When monoclinic C₂₈H₁₆S₂ (P2₁/c) is calculated with rVV10, the unit-cell volume (92 atoms) is 911.7 Å³. We ran HSE06 hybrid DFT on orthorhombic Mg₃CdSeTe₃ (Amm2) and found that its unit-cell volume is 515.9 Å³ and its number of formula units Z is 2. We ran MACE-MPA-0 (machine-learned potential) on orthorhombic KRbO₂ (Imm2) and found that its unit-cell volume is 175.1 Å³, its number of formula units Z is 2 and its volume per atom is 21.89 Å³. When Ga4PBi2Sb (I-42m) is calculated with DFT (PBE), the unit-cell volume is 472.5 Å³ and the number of formula units Z is 2. We ran r2SCAN meta-GGA on Ti₃GaC₂ MAX phase and found that its unit-cell volume is 149.8 Å³, its number of atoms in the cell is 12 and its volume per atom is 12.48 Å³. We ran SevenNet-0 (machine-learned potential) on triclinic ZnCd₃P₈ (P1) and found that its unit-cell volume is 276.1 Å³ and its number of formula units Z is 1. We ran r2SCAN meta-GGA on KRu2As2 (I4/mmm) and found that its unit-cell volume is 215.8 Å³ and its number of atoms in the cell is 10. We ran PET-OMat-S (machine-learned potential) on monoclinic ordered Ga₀.₆Al₀.₄Sb (C2) and found that its unit-cell volume is 602.2 Å³ and its number of atoms in the cell is 20. We ran PBE+D3(BJ) on trigonal TaAsI (P3m1) and found that its unit-cell volume is 70.15 Å³ and its number of atoms in the cell is 3. We ran r2SCAN meta-GGA on orthorhombic Fe₄Cu₂PtNi (Amm2) and found that its unit-cell volume (16 atoms) is 195.4 Å³. We ran DFT (PBEsol) on cubic MgTe (Fm3̄m) and found that its unit-cell volume (8 atoms) is 206.1 Å³. We ran r2SCAN+rVV10 on tetragonal Ti₃Tc₂Ag (P4/mmm) and found that its unit-cell volume is 92.88 Å³ and its number of atoms in the cell is 6. When Sc9Ti2Ta2C11 (P-1) is calculated with r2SCAN meta-GGA, the unit-cell volume is 320.4 Å³, the number of atoms in the cell is 24 and the volume per atom is 13.35 Å³. We ran mBEEF on IrPtGe2Si2 (C2/m) and found that its unit-cell volume is 194.3 Å³ and its number of formula units Z is 2. We ran r2SCAN meta-GGA on monoclinic Ru₂Cu₃Al₅ (C2/m) and found that its unit-cell volume (Z = 2) is 261.4 Å³. We ran HISS on orthorhombic Pb₂Nb₂O₇ (Cmc2₁) and found that its unit-cell volume is 619.3 Å³ and its number of formula units Z is 4. We ran HSE06 hybrid DFT on Ba2CdSb2 (Cmc21) and found that its unit-cell volume is 767.1 Å³, its number of atoms in the cell is 20 and its volume per atom is 38.36 Å³. We ran DFT (PBEsol) on rhombohedral Mg₂AuZn₃ (R3̄m) and found that its unit-cell volume (hexagonal axes) is 294.6 Å³, its number of atoms in the cell is 18 and its volume per atom is 16.37 Å³. We ran r2SCAN meta-GGA on tetragonal RbCaS (P4/nmm) and found that its unit-cell volume (6 atoms) is 326.8 Å³. When tetragonal Ba₄Cu₃CrO₈ (P4₂/mmc) is calculated with r2SCAN+U, the unit-cell volume is 488.6 Å³ and the number of atoms in the cell is 32. When Pd is calculated with SevenNet-l3i5 (machine-learned potential), the unit-cell volume is 61.85 Å³ and the number of atoms in the cell is 4. We ran r2SCAN meta-GGA on orthorhombic SnGe₂SiO₈ (Cmm2) and found that its unit-cell volume (24 atoms) is 229.7 Å³. When monoclinic Mn₂V₂O₇ (C2/m) is calculated with PET-OMat-S (machine-learned potential), the unit-cell volume is 293.2 Å³ and the number of atoms in the cell is 22. When monoclinic Ir₂Zn₃ (C2/m) is calculated with r2SCAN meta-GGA, the unit-cell volume (Z = 2) is 138.9 Å³.